PtCo<sub>3</sub>GeSi<sub>3</sub> (space group Pm, No. 6) was studied in GGA-PBE, where its cell volume equals 104.5 Å³, its number of atoms in the cell equals 8 and its volume per atom equals 13.06 Å³. Within BLYP, Hf<sub>2</sub>PdN (space group R3m, No. 160) is found to have a unit cell volume (hexagonal axes) of 191.1 Å³ and a number of formula units Z of 3. Ca3NbSn2O9 (space group P-3m1) was studied in HISS, where its volume of the unit cell (15 atoms) equals 191.4 Å³ and its volume per atom equals 12.76 Å³. Within r²SCAN, CdMnPa<sub>2</sub>O<sub>8</sub> (space group C2, No. 5) is found to have a unit cell volume (24 atoms) of 297.1 Å³. Na2Li2TeSe (space group R3m) was studied in GGA-PBE, where its volume of the unit cell (hexagonal axes) equals 458.3 Å³ and its number of formula units Z equals 3. WMo2N3 (space group P63/mmc) was studied in PET-OMat-S (machine-learned potential), where its unit cell volume (12 atoms) equals 121.2 Å³. Within DFT-LDA, Po<sub>4</sub>S<sub>5</sub>O<sub>3</sub> (space group P-43m, No. 215) is found to have a unit cell volume (Z = 1) of 243.5 Å³. Cu<sub>3</sub>Rh (space group Pm-3m, No. 221) was studied in GGA-PBEsol, where its volume of the conventional unit cell equals 48.03 Å³, its number of formula units Z equals 1 and its volume per atom equals 12.01 Å³. Within SevenNet-l3i5+D3(BJ) (machine-learned potential), 1T-HfSe2 (space group P-3m1) is found to have a unit-cell volume of 73.46 Å³ and a number of atoms in the cell of 3. Within PET-OMat-S (machine-learned potential), Ir<sub>7</sub>Cu (space group Fm-3m, No. 225) is found to have a unit cell volume of 457.2 Å³ and a number of atoms in the cell of 32. Within MACE-MPA-0+D3(BJ) (machine-learned potential), Sr<sub>3</sub>Si<sub>6</sub>N<sub>2</sub>O<sub>12</sub> (space group P-3, No. 147) is found to have a unit cell volume of 295.6 Å³, a number of formula units Z of 1 and a volume per atom of 12.85 Å³. W<sub>3</sub>Ni<sub>2</sub> (space group I4/mmm, No. 139) was studied in EAM (force field) (remark: doubtful: it relaxed to a cell whose proportions differ from the given one's by over 8%), where its cell volume V equals 143.2 Å³ and its number of formula units Z equals 2. Within HSE, Zr6CuBi2 (space group P-62m) is found to have a unit cell volume (9 atoms) of 200.1 Å³ and a volume per atom of 22.24 Å³. Within MACE-MPA-0 (machine-learned potential), Zr3B4 (space group Immm) is found to have a unit cell volume of 170.3 Å³, a number of atoms in the cell of 14 and a volume per atom of 12.16 Å³. Pt<sub>4</sub>Cu<sub>3</sub> (space group R3, No. 146) was studied in EAM (force field), where its volume of the conventional unit cell (hexagonal axes) equals 275.9 Å³, its number of formula units Z equals 3 and its volume per atom equals 13.14 Å³. Si<sub>2</sub>HfMo<sub>2</sub>N<sub>5</sub> (space group R3m, No. 160) was studied in GGA-PBEsol, where its unit cell volume (hexagonal axes) equals 278.3 Å³, its number of atoms in the cell equals 30 and its volume per atom equals 9.278 Å³.